DFT results

[N12] AuAlI₄ (space group I4̄, no. 82): lowest zone-centre optic mode frequency (negative when imaginary) = 14.73 cm^-1, mean high-frequency relative permittivity = 4.069, zero-frequency electronic refractive index (directional average) = 2.017, extraordinary minus ordinary refractive index = 0.075
[PET-MAD-S 1.6 (machine-learned potential)] BaMgAl₂Si (space group Imm2, no. 44): lowest zone-centre optic mode frequency (negative when imaginary) = 121.7 cm^-1
[DFT-PBEsol] Y2Ni2Te (space group P-6m2), -1% biaxial strain in the (0001) plane: lowest zone-centre optic mode frequency (negative when imaginary) = 89.34 cm^-1
[HSE06+D3] ZrSSe (space group P2₁/m, no. 11), +1.5% equibiaxial strain in (100): lowest zone-centre optic mode frequency (negative when imaginary) = 64.13 cm^-1
[hybrid DFT (HSE06)] BiSbS₃ (space group P2₁/m, no. 11): lowest zone-centre optic mode frequency (negative when imaginary) = -108.2 cm^-1
[DFT-PBEsol] BeHg₆Te₇ (space group R3m, no. 160): lowest zone-centre optic mode frequency (negative when imaginary) = 14.27 cm^-1
[MACE-MPA-0 (machine-learned potential)] monoclinic Ag₂CO₃, at 10 GPa: lowest zone-centre optic mode frequency (negative when imaginary) = 21.83 cm^-1
[DFT-PBEsol] InGa2AlSb4 (space group Pmm2): lowest zone-centre optic mode frequency (negative when imaginary) = 37.68 cm^-1, directionally averaged lattice thermal conductivity κ_L at 300 K = 12.46 W m⁻¹ K⁻¹, Tr(κ_L)/3 at 300 K with zero isotopic mass variance = 12.59 W m⁻¹ K⁻¹
[DFT-PBEsol] Ti4Pt4Ge3Si (space group Amm2): lowest zone-centre optic mode frequency (negative when imaginary) = 87.03 cm^-1
[DFT (r2SCAN)] In₆N₃PAs₂ (space group P31m, no. 157): lowest zone-centre optic mode frequency (negative when imaginary) = 54.57 cm^-1
[SevenNet-0 (machine-learned potential)] open-framework Si (Si24), [010]–[001] shear strain: +2.25%: lowest zone-centre optic mode frequency (negative when imaginary) = 52.98 cm^-1
[DFT-PBEsol] L12 Pt₃Ag (space group Pm3̄m, no. 221), under uniaxial strain of -1% in the [110] direction: lowest zone-centre optic mode frequency (negative when imaginary) = 123.4 cm^-1
[optB88-vdW] Li₂ZrCl₆ (space group R3̄, no. 148): lowest zone-centre optic mode frequency (negative when imaginary) = 90.90 cm^-1
[DFT (LDA)] InGeTe (space group R3̄m, no. 166), same cell size and shape as InSnTe: lowest zone-centre optic mode frequency (negative when imaginary) = 29.10 cm^-1
[MACE-MPA-0 (machine-learned potential)] BaCuGe₃ (space group I4mm, no. 107): lowest zone-centre optic mode frequency (negative when imaginary) = 81.23 cm^-1
[PET-MAD-S 1.6 (machine-learned potential)] TaRh₂Al₃ (space group P4/mmm, no. 123): lowest zone-centre optic mode frequency (negative when imaginary) = 106.0 cm^-1
[PET-OMat-S (machine-learned potential)] V₂CuRuNi₂Ga₂ (space group C222, no. 21): lowest zone-centre optic mode frequency (negative when imaginary) = 77.02 cm^-1
[DFT-PBEsol] ZnGeP₂ (space group P4̄m2, no. 115), +3% equibiaxial strain in (001): lowest zone-centre optic mode frequency (negative when imaginary) = 93.39 cm^-1
[PET-MAD-S 1.6 (machine-learned potential)] Ta₂TiCo₉ (space group P3̄m1, no. 164): lowest zone-centre optic mode frequency (negative when imaginary) = 110.3 cm^-1
[hybrid DFT (HSE06)] La₂NiP₂ (space group I4/mmm, no. 139), -1.5% equibiaxial strain in (100): lowest zone-centre optic mode frequency (negative when imaginary) = 62.78 cm^-1
[DFT-PBEsol] CaZn₃Te₄ (space group Pm, no. 6): lowest zone-centre optic mode frequency (negative when imaginary) = 10.98 cm^-1
[DFT-PBEsol] TaNb₄Mo (space group Cmmm, no. 65), under uniaxial strain of +1% in the [100] direction: lowest zone-centre optic mode frequency (negative when imaginary) = 113.6 cm^-1
[DFT (r2SCAN)] Zn2InGa3O8 (space group R-3m): lowest zone-centre optic mode frequency (negative when imaginary) = 105.7 cm^-1, mean high-frequency relative permittivity = 3.966, zero-frequency electronic refractive index (directional average) = 1.992
[HSE06+D3(BJ)] BiS₂ (space group C2/m, no. 12): lowest zone-centre optic mode frequency (negative when imaginary) = 34.06 cm^-1
[r²SCAN+D3(BJ)] SiBiS₃ (space group P3̄1m, no. 162): lowest zone-centre optic mode frequency (negative when imaginary) = 26.45 cm^-1
[DFT (LDA)] CuAu-ordered CuGaS2 (space group P-4m2): lowest zone-centre optic mode frequency (negative when imaginary) = 90.57 cm^-1
[DFT (r2SCAN)] Cs₂KIrO₆ (space group Fm3̄m, no. 225): lowest zone-centre optic mode frequency (negative when imaginary) = 67.22 cm^-1
[DFT (LDA)] CuYSn (space group P6₃mc, no. 186): lowest zone-centre optic mode frequency (negative when imaginary) = 104.3 cm^-1
[PET-MAD-S 1.6+D3(BJ) (machine-learned potential)] Sr₂MgCl₆ (space group C2/m, no. 12): lowest zone-centre optic mode frequency (negative when imaginary) = 57.26 cm^-1
[PET-OMat-S (machine-learned potential)] Hg₄Cd₃Se₂Te₅ (space group R3m, no. 160): lowest zone-centre optic mode frequency (negative when imaginary) = 14.01 cm^-1
[PET-OMat-S (machine-learned potential)] ordered Mg₀.₅Hg₀.₅SnAs₂ (space group I4̄, no. 82): lowest zone-centre optic mode frequency (negative when imaginary) = 34.75 cm^-1, directionally averaged lattice thermal conductivity κ_L at 300 K = 2.452 W m⁻¹ K⁻¹, lattice thermal conductivity perpendicular to the c axis at 300 K = 2.605 W m⁻¹ K⁻¹, c-axis component of the lattice thermal conductivity tensor at 300 K = 2.147 W m⁻¹ K⁻¹, Tr(κ_L)/3 at 300 K with zero isotopic mass variance = 2.473 W m⁻¹ K⁻¹
[DFT-PBEsol] Ag₆Bi₂SC₄O₁₆ (space group Fd3̄, no. 203): lowest zone-centre optic mode frequency (negative when imaginary) = -37.18 cm^-1